formula  symmetry  functional  remark  net magnetic moment [μB per formula unit]
Fe$_2$Ni  Fm$\bar{3}$m  RPBE  another spin order may be lower  6.61
WO$_3$  P3  DFT (r2SCAN)  -  0.00
U$_2$Pd$_2$Sn  P4/mbm  DFT (PBEsol)  other calculations of this phase find no net moment  4.26
Mg$_3$MnV$_8$O$_{16}$  Cm  PBE+U  another spin order may be lower  5.01
Eu$_2$H$_3$Br  P$\bar{3}$m1  EV93  -  14.00
Eu3CdO  Pm-3m  DFT (r2SCAN)  -  22.57
VPSe3  C2/m  r2SCAN+rVV10  -  0.00
Cu3CdCl8  C2/m  r2SCAN+rVV10  -  0.00
Tl3CeF6  Fm-3m, No. 225  WC  another spin order may be lower  0.71
Lu$_3$BiIn$_4$Te$_6$Se$_2$  R$\bar{3}$m  DFT (r2SCAN)  -  0.00
antiperovskite Co$_3$SnC  Pm$\bar{3}$m  OFR2  -  2.27
LiMgB3C3  R-3c  DFT (r2SCAN)  -  0.00